[r2SCAN] B-Ta2O5 (C2/c): elastic constant C11 = 325 GPa, elastic constant C12 = 97.7 GPa, elastic constant C13 = 88.6 GPa, elastic constant C22 = 231 GPa, elastic constant C23 = 97.1 GPa, elastic constant C33 = 219 GPa
[r2SCAN+rVV10] Ta2SiO7 (P2/c, No. 13): total magnetic moment per atom = 0.00 μB per atom
[r2SCAN+SOC] A15 Cr3Pt (Pm-3n), at 6 GPa: electronic density of states near the Fermi level (within about 0.2 eV) = 1.385 states/eV per atom
[r2SCAN] La2Ag3Ga4Al (P-4m2, No. 115): (ρλ)_max (worst transport axis) = 27.6 ×10⁻¹⁶ Ω m²
[PBEsol] Sc2SiS (R-3m, No. 166): average volume per atom = 18.3 Å³ per atom
[r2SCAN] Ti6PdAu (Pm-3, No. 200), neutral titanium-site vacancy (V_Ti), 32-atom supercell, referenced to the pure elements: formation enthalpy = 2.43 eV
[PBEsol] K4Ta3BiO12 (Im-3m), neutral O interstitial, 40-atom cell, from the pure elements: formation enthalpy = 2.14 eV
[HSE06] Sr2LaPaBi4 (P2/m): calculated direct gap Eg^dir = 0.45 eV, calculated energy gap including spin-orbit interaction = 0.00 eV